First-principles data

formula; symmetry; case; theory; remark; result
Ti3MgN; Pm-3m; -; r²SCAN; -; "rigidity modulus 85.7 GPa; E-modulus 216 GPa; transverse contraction ratio 0.26; crystal density 4.14 g/cm^3; bulk modulus under hydrostatic loading 149 GPa; elastic anisotropy (universal index) 0.02"
half-Heusler zirconium nickel stannide; F-43m; conduction-band electrons; r²SCAN+SOC; The undoped crystal's own electrons and holes change the coefficient by 10 μV/K or more up to 10¹⁸ per cm³ at 600 K and up to 10¹⁹ at 900 K, and the second set's often at heavier doping and lower temperature too. Those values hang on the gap, and on giving electrons and holes the same relaxation time. HSE06 gives these bands a gap of 0.58 eV; "maximum power factor divided by relaxation time at room temperature 15 ×10¹⁰ W/(m K² s); maximum power factor divided by relaxation time at 600 K 41 ×10¹⁰ W/(m K² s); maximum power factor divided by relaxation time at 900 K 71 ×10¹⁰ W/(m K² s)"
Au5Sc; C2/m; -; r²SCAN; -; density of states at the Fermi level with spin-orbit coupling 0.39 per eV per atom
MgCaSe2; R-3m; point defect Li_Ca, optimal growth conditions for forming the defect; r²SCAN with HSE06 band edges; further charges may be stable; "defect formation energy at the valence band maximum (q = +1) 0.95 eV; defect formation energy at the valence band maximum (q = 0) 0.89 eV; defect formation energy at the valence band maximum (q = -1) 1.08 eV"
OsScGe; P-62m; -; PBEsol+SOC; -; "temperature coefficient of resistance (TCR) at room temperature 0.37 % per K; 77 K resistivity 15 μΩ cm; ρ_wire (8 nm, 300 K, best of three axes) 43 μΩ cm; 300 K current-weighted mean free path of conduction electrons 3.6 nm; transport relaxation time τ_tr (Drude model, 300 K) 8.4 fs; electronic heat conductivity λ_e at room temperature by the Wiedemann–Franz–Lorenz law 7.5 W/m·K"
Al9Ni2Y3; Immm; -; r²SCAN; -; "CIELAB lightness L* 78; a* -1; CIELAB b* 2; C* (CIELAB color) 2"
CuMnTi2; Fm-3m; -; r²SCAN; -; "average atomic basin volume of titanium from Bader analysis 10.3 Å3; average atomic basin volume of manganese from Bader analysis 17.5 Å3; average atomic basin volume of copper from Bader analysis 16.1 Å3"
TiTa(PO4)3; R3c; -; r²SCAN; signs depend on the cell's orientation; "piezoelectric polarisation per unit strain, e15 0.02 C/m2; piezoelectric polarisation per unit strain, e22 0.03 C/m2; piezoelectric polarisation per unit strain, e31 -0.04 C/m2; piezoelectric polarisation per unit strain, e33 -0.07 C/m2"